DFT results

According to r2SCAN+U, monoclinic RbCo(SO4)2 (#12) has a net moment of 0.0 μB/atom.
At the r2SCAN level, orthorhombic YCoAl (#62) shows a net moment of 0.0 μB/atom.
According to r2SCAN, orthorhombic Ni5RhGe2 (#55) has a net moment of 0.2 μB/atom.
According to r2SCAN, cubic La3Ir4Sn4 (#217) has a net moment of 0.1 μB/atom.
According to r2SCAN, rhombohedral Ce2YNi2Si2 (#166) has a net moment of 0.2 μB/atom.
According to r2SCAN+U, Ba2CrNbO6 (Fm-3m) has a net moment of 0.0 μB/atom.
According to r2SCAN, Li3Mn2USe6 (C2/m) has a net moment of 0.9 μB/atom.
According to r2SCAN+rVV10, orthorhombic CuC6O2NH4 (#43) has a net moment of 0.0 μB/atom.